Simulation summary

| Compound | Space group | Functional | Result |
|---|---|---|---|
| chalcopyrite GeSb2Zn (110) | - | r²SCAN+rVV10 | specific surface energy 0.7 J m⁻² |
| PtSiSb | Pbca | G0W0 with spin-orbit coupling | calculated energy band gap 0.4 eV |
| CsNa2CrS4 | I-42m | HSE06 | calculated energy band gap 1.5 eV |
| monoclinic Ga4Nb3Zr2 | P2_1/c | r2SCAN | number of 4p electrons per gallium atom in filled states 2.3; band center ε_4p − E_F of occupied Ga states -2.29 eV |